When IrGa2 (space group Cmcm) is calculated with HSE06+SOC, the undoped Seebeck coefficient (a, 300 K) is 1 μV/K, the undoped Seebeck coefficient (a, 600 K) is 2 μV/K, the undoped Seebeck coefficient (a, 900 K) is 4 μV/K, the undoped Seebeck coefficient (b, 300 K) is 6 μV/K, the undoped Seebeck coefficient (b, 600 K) is 12 μV/K and the undoped Seebeck coefficient (b, 900 K) is 16 μV/K.
We ran HSE06+SOC on HgGeS (space group Pmmn) and found that its undoped Seebeck coefficient (c, 300 K) is -1 μV/K, its undoped Seebeck coefficient (c, 600 K) is -5 μV/K and its undoped Seebeck coefficient (c, 900 K) is -18 μV/K.